Calculated properties

When ZrTiPt (Amm2) is calculated with r2SCAN, the magnetic moment is 0.00 μB/formula unit.
When BaLaO2 (R-3m) is calculated with r2SCAN, the magnetic moment is 0.00 μB/formula unit.
When triclinic Te15Br2Cl2 (P1) is calculated with r²SCAN+rVV10, the magnetic moment is 0.00 μB/formula unit.
We ran OFR2 on Co5Ir (P4/mmm) (remark: another spin order may be lower) and found that its magnetic moment is 8.38 μB/formula unit.
When tetragonal Sr2NiH5 (I4mm) is calculated with r2SCAN, the magnetic moment is 0.00 μB/formula unit.
When orthorhombic Ga2GeV12S24 (Imm2) is calculated with r2SCAN, the magnetic moment is 10.00 μB/formula unit.
We ran HSE06 on trigonal VSTe (P3m1) (remark: other calculations of this phase find no net moment) and found that its magnetic moment is 1.45 μB/formula unit.
We ran PBE on tetragonal YNiB2C2 (I4/mmm) and found that its magnetic moment is 0.00 μB/formula unit.
We ran HSE06 on MnSnNi10 (C2/m) (remark: doubtful: the cell isn't fully relaxed; another spin order may be lower) and found that its magnetic moment is 11.47 μB/formula unit.
When tetragonal RaBiO3 (I4/m) is calculated with r2SCAN, the magnetic moment is 0.00 μB/formula unit.
When rhombohedral Mg2P2Se6 (R-3) is calculated with r2SCAN, the magnetic moment is 0.00 μB/formula unit.
When monoclinic Bi3NiMn2O9 (C2/c) is calculated with r²SCAN+U, the magnetic moment is 9.0 μB/formula unit.
When orthorhombic Y2Ti3MnAl4C2 (Fmmm) is calculated with r2SCAN (remark: not the ground state), the magnetic moment is 2.49 μB/formula unit.
When monoclinic Sr2MnWO6 (P21/c) is calculated with PBEsol (remark: not the ground state), the magnetic moment is 4.98 μB/formula unit.
We ran r2SCAN on tetragonal Zr8C3N4 (I4/mmm) and found that its magnetic moment is 0.00 μB/formula unit.
When orthorhombic Cu2ZnO3 (F222) is calculated with r²SCAN+rVV10, the magnetic moment is 0.00 μB/formula unit.
We ran r2SCAN on orthorhombic V4C2As (Pnma) and found that its magnetic moment is 0.00 μB/formula unit.
We ran r²SCAN+rVV10 on trigonal Pd2ZrTe4 (P-3m1) and found that its magnetic moment is 0.00 μB/formula unit.
We ran r²SCAN+U on tetragonal Mg4Ni2U2O11 (I4/mmm) and found that its magnetic moment is 0.00 μB/formula unit.
We ran r2SCAN on tetragonal CaZn2Ge2 (I4/mmm) and found that its magnetic moment is 0.00 μB/formula unit.
We ran r2SCAN on tetragonal TiVN (P4/nmm) and found that its magnetic moment is 0.00 μB/formula unit.
When orthorhombic Ca2BeAs2 (Cmce) is calculated with r2SCAN, the magnetic moment is 0.00 μB/formula unit.
When LT-LiCoO2 is calculated with r2SCAN, the magnetic moment is 0.00 μB/formula unit.
When hexagonal LiBC (P63/mmc) is calculated with rev-vdW-DF2, the magnetic moment is 0.00 μB/formula unit.